When orthorhombic MgBe₂Te₃ (Imm2) (temperature: 300) is calculated with Boltzmann equation in r²SCAN+rVV10, the mean phonon thermal conductivity κ_ph at room temperature calculated using r2SCAN with van der Waals corrections is 21.9 W/m-K, the 300 K lattice thermal conductivity (LTC) in the lowest-κ direction from r2SCAN Boltzmann transport calculations is 18.46 W/m-K, the anisotropy factor κ_lat(max)/κ_lat(min) at room temperature from the BTE with the r2SCAN meta-GGA is 1.50, the r2SCAN Boltzmann-equation mean phonon linewidth relative to frequency at room temperature is 0.51 % and the r2SCAN BTE coherent share of κ_lat at room temperature is 0.40 %.
When tetragonal CuGaGe₂N₄ (I-4) (temperature: 300) is calculated with Boltzmann equation in r²SCAN+rVV10, the mean phonon thermal conductivity κ_ph at room temperature calculated using r2SCAN with van der Waals corrections is 23.6 W/m-K, the 300 K lattice thermal conductivity (LTC) in the lowest-κ direction from r2SCAN Boltzmann transport calculations is 21.85 W/m-K, the anisotropy factor κ_lat(max)/κ_lat(min) at room temperature from the BTE with the r2SCAN meta-GGA is 1.24, the r2SCAN Boltzmann-equation mean phonon linewidth relative to frequency at room temperature is 0.71 % and the r2SCAN BTE coherent share of κ_lat at room temperature is 0.50 %.